Calculations on In5As3Se3 (Pmm2) with r²SCAN+rVV10 and r²SCAN yield a largest shear thickness coupling k2 of 2.5 %, a largest clamped film e31f of 0.22 C/m² and a largest harvesting figure of 0.5 GPa. With r2SCAN, we obtain for orthorhombic Sc3BO6 (Cmc21) a largest shear thickness coupling k2 of 3.4 %, a largest clamped film e31f of 1.26 C/m² and a largest harvesting figure of 10.8 GPa. Calculations on orthorhombic FeAsP (Pmn21) with r2SCAN yield a largest shear thickness coupling k2 of 0.1 %, a largest clamped film e31f of 0.20 C/m² and a largest harvesting figure of 0.11 GPa. Calculations on orthorhombic InMg2PN4 (Pmn21) with r2SCAN yield a largest shear thickness coupling k2 of 7.5 %, a largest clamped film e31f of 1.02 C/m² and a largest harvesting figure of 11.2 GPa. With r2SCAN, we obtain for monoclinic Ga3SiCN3 (Pm) a largest shear thickness coupling k2 of 1.5 %, a largest clamped film e31f of 0.48 C/m² and a largest harvesting figure of 2.6 GPa. Calculations on tetragonal MnCu2GeS4 (I-42m) with r²SCAN and HSE06 yield a largest shear thickness coupling k2 of 0.5 %, a largest clamped film e31f of 0.14 C/m² and a largest harvesting figure of 0.28 GPa. With r2SCAN, we obtain for cubic Mg4P6N12Te (I-43m) a largest shear thickness coupling k2 of 1.9 %, a largest clamped film e31f of 0.35 C/m² and a largest harvesting figure of 1.8 GPa. Calculations on cubic RhPSe (P213) with r2SCAN yield a largest shear thickness coupling k2 of 0.2 %, a largest clamped film e31f of 0.19 C/m² and a largest harvesting figure of 0.2 GPa. Calculations on monoclinic Sn2SeS3 (Pm) with r²SCAN+rVV10 and r²SCAN yield a largest shear thickness coupling k2 of 0.1 %, a largest clamped film e31f of 0.09 C/m² and a largest harvesting figure of 0.06 GPa. With r²SCAN and HSE06, we obtain for orthorhombic GaGd3O6 (Cmc21) a largest shear thickness coupling k2 of 1.3 %, a largest clamped film e31f of 0.35 C/m² and a largest harvesting figure of 0.9 GPa. With r²SCAN+rVV10 and r²SCAN, we obtain for orthorhombic SrGeSe2 (Pmc21) a largest shear thickness coupling k2 of 1.5 %, a largest clamped film e31f of 0.32 C/m² and a largest harvesting figure of 0.36 GPa. With PBEsol+U, we obtain for orthorhombic V3O4F2 (Pmn21) a largest shear thickness coupling k2 of 0.4 %, a largest clamped film e31f of 0.35 C/m² and a largest harvesting figure of 0.5 GPa.